crystal  symmetry  method  result
demicheleite-(Br) (BiSBr)  Pnma, No. 62  r²SCAN+D4  cell volume (12 atoms) 332.8 Å³; volume per atom 27.73 Å³
Al₂ZnO₄ spinel  Fd3̄m, No. 227  GGA-PBEsol  volume of the conventional unit cell (Z = 8) 531.0 Å³